DFT results

We ran r2SCAN on Zn2AgV (P4/mmm, no. 123) (cell parameters taken from VAgAl2) and found that its resistivity–mean free path product in the basal plane is 11.86 10⁻¹⁶ Ω m² and its out-of-plane (c-axis) ρλ product is 14.36 10⁻¹⁶ Ω m².

We ran r2SCAN on PdPtRhNb (I-4m2, no. 119) and found that its resistivity–mean free path product in the basal plane is 11.85 10⁻¹⁶ Ω m² and its out-of-plane (c-axis) ρλ product is 9.297 10⁻¹⁶ Ω m².